1. cubic MgHf7O6N6 (#205): DFT-r2SCAN net moment per formula unit 0.00 μB
2. Mn3Al2Si3O12 (Ia-3d): r²SCAN+U (remark: the magnetic order is undecided) net moment per formula unit 0.00 μB
3. tetragonal NpCoGa5 (#123): DFT-r2SCAN net moment per formula unit 0.00 μB
4. Y4Cr2NbSbO14 (C2): r²SCAN+U (remark: the magnetic order is undecided) net moment per formula unit 6.00 μB
5. rhombohedral Lu15In4HfN20 (#160): DFT-r2SCAN net moment per formula unit 0.00 μB
6. orthorhombic BaAu3GaS4 (#33): DFT-r2SCAN net moment per formula unit 0.00 μB
7. MoSn2O6 (P42/mnm): HLE17 (remark: other calculations of this phase find no net moment) net moment per formula unit 2.00 μB
8. monoclinic ZrTi2S6 (#12): r²SCAN+rVV10 net moment per formula unit 0.00 μB
9. tetragonal Mg30CrVO32 (#123): r²SCAN+U (remark: the magnetic order is undecided) net moment per formula unit 1.00 μB
10. La2Pt3Pb2Bi2 (P-4m2): r²SCAN+rVV10 net moment per formula unit 0.00 μB
11. tetragonal SrAgSb (#129): r²SCAN+rVV10 net moment per formula unit 0.00 μB
12. CsGe8Nb32Te32 (P4/m): r²SCAN+rVV10 net moment per formula unit 0.00 μB